Ag₈Se (I4/mmm) / r²SCAN / ΔE_hull 40 meV/atom / cohesive energy per atom 2.84 eV/atom / DOS(EF) 0.22 per eV per atom / bare Sommerfeld coefficient 4.68 mJ/(mol K²) / mass density 9.76 g/cm3
CaCu₂ (Imma) / r²SCAN / ΔE_hull 21 meV/atom / cohesive energy per atom 3.38 eV/atom / DOS(EF) 0.36 per eV per atom / bare Sommerfeld coefficient 2.58 mJ/(mol K²) / mass density 5.09 g/cm3
La2AgSb (P4/mmm) / r²SCAN+rVV10 / ΔE_hull 111 meV/atom / cohesive energy per atom 4.39 eV/atom / DOS(EF) 0.68 per eV per atom / bare Sommerfeld coefficient 6.36 mJ/(mol K²) / mass density 7.31 g/cm3 / formation enthalpy with spin-orbit coupling -0.787 eV/atom
CaLa₂O₂ (I4/mmm) / r²SCAN+rVV10 / ΔE_hull 123 meV/atom / cohesive energy per atom 5.72 eV/atom / DOS(EF) 0.51 per eV per atom / bare Sommerfeld coefficient 6.05 mJ/(mol K²) / mass density 3.87 g/cm3
Hf₂V₃Ni (R3̄m) / r²SCAN / ΔE_hull 1 meV/atom / cohesive energy per atom 5.40 eV/atom / DOS(EF) 0.89 per eV per atom / bare Sommerfeld coefficient 12.60 mJ/(mol K²) / mass density 10.14 g/cm3 / formation enthalpy with spin-orbit coupling -0.170 eV/atom
Hf₃NiPt₂Al₃ (P6̄2m) / r²SCAN / ΔE_hull 1 meV/atom / cohesive energy per atom 6.07 eV/atom / DOS(EF) 0.20 per eV per atom / bare Sommerfeld coefficient 4.23 mJ/(mol K²) / mass density 11.72 g/cm3 / formation enthalpy with spin-orbit coupling -0.975 eV/atom
Y₆Pd₂C (P2₁/c) / r²SCAN / ΔE_hull 7 meV/atom / cohesive energy per atom 5.05 eV/atom / DOS(EF) 0.97 per eV per atom / bare Sommerfeld coefficient 20.70 mJ/(mol K²) / mass density 5.61 g/cm3
YSc₃Te₂ (C2/m) / r²SCAN+rVV10 / ΔE_hull 62 meV/atom / cohesive energy per atom 4.61 eV/atom / DOS(EF) 0.43 per eV per atom / bare Sommerfeld coefficient 6.06 mJ/(mol K²) / mass density 5.15 g/cm3 / formation enthalpy with spin-orbit coupling -0.936 eV/atom
Ca₂Au₅Ga₃ (Cmc2₁) / r²SCAN / ΔE_hull 45 meV/atom / cohesive energy per atom 3.54 eV/atom / DOS(EF) 0.35 per eV per atom / bare Sommerfeld coefficient 8.3 mJ/(mol K²) / mass density 10.72 g/cm3 / formation enthalpy with spin-orbit coupling -0.575 eV/atom
Y₄SbAs₂P (P2/m) / r²SCAN+rVV10 / ΔE_hull 42 meV/atom / cohesive energy per atom 5.43 eV/atom / DOS(EF) 0.09 per eV per atom / bare Sommerfeld coefficient 1.60 mJ/(mol K²) / mass density 5.41 g/cm3 / formation enthalpy with spin-orbit coupling -1.697 eV/atom
NbFeRh₁₄ (P4/mmm) / r²SCAN / ΔE_hull 31 meV/atom / cohesive energy per atom 5.60 eV/atom / DOS(EF) 1.08 per eV per atom / bare Sommerfeld coefficient 40.5 mJ/(mol K²) / mass density 11.89 g/cm3
La₅PdGe₂ (Pbam) / r²SCAN / ΔE_hull 22 meV/atom / cohesive energy per atom 4.71 eV/atom / DOS(EF) 0.63 per eV per atom / bare Sommerfeld coefficient 11.92 mJ/(mol K²) / mass density 6.61 g/cm3
BaLaRu₂Ge₂ (P4mm) / r²SCAN / ΔE_hull 40 meV/atom / cohesive energy per atom 5.00 eV/atom / DOS(EF) 0.61 per eV per atom / bare Sommerfeld coefficient 8.64 mJ/(mol K²) / mass density 6.95 g/cm3
La2Co3RhAs4 (P-4m2) / r²SCAN / ΔE_hull 72 meV/atom / cohesive energy per atom 4.73 eV/atom / DOS(EF) 0.44 per eV per atom / bare Sommerfeld coefficient 10.5 mJ/(mol K²) / mass density 8.30 g/cm3
Sc₆BiAs₂P₃ (C2/m) / r²SCAN / ΔE_hull 41 meV/atom / cohesive energy per atom 5.01 eV/atom / DOS(EF) 0.14 per eV per atom / bare Sommerfeld coefficient 4.1 mJ/(mol K²) / mass density 4.84 g/cm3 / formation enthalpy with spin-orbit coupling -1.479 eV/atom
La₅Ru (C2/m) / r²SCAN / ΔE_hull 95 meV/atom / cohesive energy per atom 4.43 eV/atom / DOS(EF) 0.74 per eV per atom / bare Sommerfeld coefficient 10.44 mJ/(mol K²) / mass density 6.64 g/cm3
Sc3In (Pmmn) / r²SCAN / ΔE_hull 36 meV/atom / cohesive energy per atom 3.97 eV/atom / DOS(EF) 0.66 per eV per atom / bare Sommerfeld coefficient 6.20 mJ/(mol K²) / mass density 4.47 g/cm3; vs measured: Sc3In (hexagonal, P63/mmc): density 4.38 g/cm³
Mg3Au4In (P4/mmm) / r²SCAN / ΔE_hull 15 meV/atom / cohesive energy per atom 3.17 eV/atom / DOS(EF) 0.25 per eV per atom / bare Sommerfeld coefficient 4.72 mJ/(mol K²) / mass density 11.21 g/cm3 / formation enthalpy with spin-orbit coupling -0.519 eV/atom
Y₂RhIr₃Si₄ (P4̄m2) / r²SCAN / ΔE_hull 30 meV/atom / cohesive energy per atom 6.53 eV/atom / DOS(EF) 0.46 per eV per atom / bare Sommerfeld coefficient 10.9 mJ/(mol K²) / mass density 9.73 g/cm3 / formation enthalpy with spin-orbit coupling -1.146 eV/atom
Y₅Pt₂Au (I4/mcm) / r²SCAN / ΔE_hull 25 meV/atom / cohesive energy per atom 5.39 eV/atom / DOS(EF) 0.86 per eV per atom / bare Sommerfeld coefficient 16.16 mJ/(mol K²) / mass density 8.63 g/cm3 / formation enthalpy with spin-orbit coupling -0.971 eV/atom
Nb₂Mo₄Ge₃C₃ (C2/c) / r²SCAN / ΔE_hull 64 meV/atom / cohesive energy per atom 6.08 eV/atom / DOS(EF) 0.59 per eV per atom / bare Sommerfeld coefficient 16.6 mJ/(mol K²) / mass density 8.39 g/cm3
Ba₄AsI₂Cl (P2/m) / r²SCAN+rVV10 / ΔE_hull 31 meV/atom / cohesive energy per atom 3.85 eV/atom / DOS(EF) 0.46 per eV per atom / bare Sommerfeld coefficient 8.64 mJ/(mol K²) / mass density 4.97 g/cm3 / formation enthalpy with spin-orbit coupling -1.822 eV/atom
TaV2InC2 (P63/mmc) / r²SCAN / ΔE_hull 8 meV/atom / cohesive energy per atom 6.36 eV/atom / DOS(EF) 0.47 per eV per atom / bare Sommerfeld coefficient 6.66 mJ/(mol K²) / mass density 9.19 g/cm3 / formation enthalpy with spin-orbit coupling -0.542 eV/atom
Ta5VW6 (Immm) / r²SCAN / ΔE_hull 51 meV/atom / cohesive energy per atom 7.76 eV/atom / DOS(EF) 0.78 per eV per atom / bare Sommerfeld coefficient 22.0 mJ/(mol K²) / mass density 17.34 g/cm3 / formation enthalpy with spin-orbit coupling -0.068 eV/atom